Computed values

When the 119Sn Mössbauer spectrum of kagome Fe3Sn2 is calculated with r2SCAN meta-GGA, the average isomer shift relative to CaSnO3 or SnO2 is 1.83 mm/s. When the 119Sn Mössbauer spectrum of Ca2GaIr2Sn3 in Cm is calculated with r2SCAN meta-GGA, the average isomer shift relative to CaSnO3 or SnO2 is 1.76 mm/s. We ran r2SCAN+rVV10 on the 119Sn Mössbauer spectrum of Sn5Te4Se in I4/mmm and found that its average isomer shift relative to CaSnO3 or SnO2 is 3.53 mm/s. When the 119Sn Mössbauer spectrum of La2Rh3Sn5 in Cmc21 is calculated with r2SCAN meta-GGA, the average isomer shift relative to CaSnO3 or SnO2 is 1.92 mm/s.